{"compound": "CaBaRb2Cl6", "space_group": "P2_1/c", "method": "r2SCAN+rVV10", "m_e* [mₑ]": 0.44}
{"compound": "BeB2C2", "space_group": "Pmmn", "method": "r2SCAN, without spin-orbit coupling, over all directions", "m_e* [mₑ]": 0.20}
{"compound": "Ag2Na2KBr5", "space_group": "C2/m", "method": "r2SCAN+rVV10", "m_e* [mₑ]": 0.32}
{"compound": "AlFeO3", "space_group": "Pnma", "method": "r2SCAN+U", "m_e* [mₑ]": 9.10}
{"compound": "Ga2SiGeO6", "space_group": "P31m", "system": "at 12 GPa", "method": "TPSS", "m_e* [mₑ]": 0.37}
{"compound": "K2Pb2TeS2", "space_group": "C2/m", "method": "r2SCAN+rVV10", "m_e* [mₑ]": 0.51}
{"compound": "BaSr3Ge2", "space_group": "Pmc21", "method": "r²SCAN", "m_e* [mₑ]": 0.23}
{"compound": "Mn2CdPbBr8", "space_group": "P2/m", "method": "r2SCAN+U+rVV10", "m_e* [mₑ]": 0.81}